Formula & Space group & Method & Remark & Result \\
\hline
monoclinic NbAl3O6 & P21/m & r2SCAN & - & total spin moment per formula unit 0.00 μB \\
Na3Se4 & P-6m2 & r²SCAN+rVV10 & the magnetic order is undecided & total spin moment per formula unit 0.00 μB \\
cubic dirubidium hexafluoromanganate & - & PBE0 & - & magnetic moment 3.00 μB per formula unit \\
tetragonal Nb2CrO6 & P42/mnm & r²SCAN+U & - & magnetic moment 0.00 μB/formula unit \\
hexagonal HfSe & P-6m2 & r2SCAN & - & magnetic moment 0.00 μB/formula unit \\
tetragonal V3Ca2Na2O10 & I4/mmm & r2SCAN & - & total spin moment 0.49 μB per formula unit \\
CaAu2Be2 & I4/mmm & r2SCAN & - & total magnetic moment per formula unit 0.00 μB \\
LaBiO3 & P21/c & r2SCAN & - & total magnetic moment 0.00 μB per formula unit \\
orthorhombic GaCo2O3F & Pnma & PBE+U & another spin order may be lower & total spin moment 6.00 μB per formula unit \\
monoclinic Os3PbBa2O12 & Cm & r2SCAN & - & total magnetic moment 0.00 μB per formula unit \\
rhombohedral RhCo3 & R-3m & PBE & another spin order may be lower & net magnetic moment 5.76 μB/formula unit \\
cubic K3CuF6 (tripotassium hexafluorocuprate) & Fm-3m & r2SCAN & - & net moment per formula unit 0.00 μB \\